DFT-r2SCAN run on Ca2Pt (space group Fm-3m) finished: wavelength (dip in reflectance) = 420 nm, reflectance (dip in reflectance) = 17 %
DFT-r2SCAN run on MoCr3Ga2C2 (space group P3m1) finished: wavelength (dip in reflectance) = 410 nm, reflectance (dip in reflectance) = 45 %
DFT-r2SCAN run on ScIrIn (space group P-62m) finished: wavelength (dip in reflectance) = 670 nm, reflectance (dip in reflectance) = 40 %
DFT-r2SCAN run on Ca2AuZn3Al4 (space group P-4m2) finished: wavelength (dip in reflectance) = 630 nm, reflectance (dip in reflectance) = 52 %
DFT-r2SCAN run on LaNiAlN (space group P4/nmm) finished: wavelength (dip in reflectance) = 630 nm, reflectance (dip in reflectance) = 31 %
DFT-r2SCAN run on ScZrIr (space group Pnma) finished: wavelength (dip in reflectance) = 490 nm, reflectance (dip in reflectance) = 42 %
r²SCAN+rVV10 run on SrHfAs2 (space group R3m) finished: wavelength (dip in reflectance) = 450 nm, reflectance (dip in reflectance) = 29 %
DFT-r2SCAN run on platinum monogermanide (PtGe) (space group C2/m) finished: wavelength (dip in reflectance) = 610 nm, reflectance (dip in reflectance) = 50 %
DFT-r2SCAN run on Y3Mg3Ag2 (space group P-62m) finished: wavelength (dip in reflectance) = 650 nm, reflectance (dip in reflectance) = 59 %
DFT-r2SCAN run on Zr2Zn (space group I4/mmm) finished: wavelength (dip in reflectance) = 490 nm, reflectance (dip in reflectance) = 52 %
DFT-r2SCAN run on Ba2Pt4InGe3 (space group P-4m2) finished: wavelength (dip in reflectance) = 670 nm, reflectance (dip in reflectance) = 56 %
r²SCAN+rVV10 run on Ag3ZrBr2Cl6 (space group C2/m) finished: wavelength (dip in reflectance) = 410 nm, reflectance (dip in reflectance) = 12 %
DFT-r2SCAN run on SrLaPtAu (space group Amm2) finished: wavelength (dip in reflectance) = 610 nm, reflectance (dip in reflectance) = 32 %
DFT-r2SCAN run on CaZn6Ga2 (space group P4/mmm) finished: wavelength (dip in reflectance) = 740 nm, reflectance (dip in reflectance) = 64 %
DFT-r2SCAN run on Sc3Te2Se (space group C2/m) finished: wavelength (dip in reflectance) = 540 nm, reflectance (dip in reflectance) = 19 %
DFT-r2SCAN run on HfRu4Ga3 (space group Pmmm) finished: wavelength (dip in reflectance) = 690 nm, reflectance (dip in reflectance) = 34 %
DFT-r2SCAN run on Sr2Au4In3Al (space group P-4m2) finished: wavelength (dip in reflectance) = 740 nm, reflectance (dip in reflectance) = 65 %
DFT-r2SCAN run on BaNb4O5F (space group P4/mmm) finished: wavelength (dip in reflectance) = 480 nm, reflectance (dip in reflectance) = 28 %
DFT-r2SCAN run on CaCu4As3 (space group P4/mmm) finished: wavelength (dip in reflectance) = 720 nm, reflectance (dip in reflectance) = 35 %
DFT-r2SCAN run on Hf2IrZn (space group P2_1/m) finished: wavelength (dip in reflectance) = 440 nm, reflectance (dip in reflectance) = 42 %
DFT-r2SCAN run on Sr2Pd6AlP (space group R-3m) finished: wavelength (dip in reflectance) = 460 nm, reflectance (dip in reflectance) = 48 %
DFT-r2SCAN run on CaCu2P2 (space group I4/mmm) finished: wavelength (dip in reflectance) = 440 nm, reflectance (dip in reflectance) = 41 %
DFT-r2SCAN run on Fr2Hg2F7 (space group C2/m) finished: wavelength (dip in reflectance) = 500 nm, reflectance (dip in reflectance) = 6 %
DFT-r2SCAN run on Nb4AlGeC2 (space group P-6m2) finished: wavelength (dip in reflectance) = 560 nm, reflectance (dip in reflectance) = 44 %